First-principles data

Calculations on F on O's site in La3CuO2S3 (Pnma) (site 4c at 0.43 0.25 0.49) with r2SCAN with HSE06 band edges (remark: further charges may be stable) yield a (+/0) charge transition level above the VBM of 1.79 eV and a (+/0) charge transition level below the CBM of 0.03 eV.
With r2SCAN, we obtain for TiCrCo (Amm2) a magnetic polarization J of 0.19 T and a spin polarization at the Fermi level of -22 %.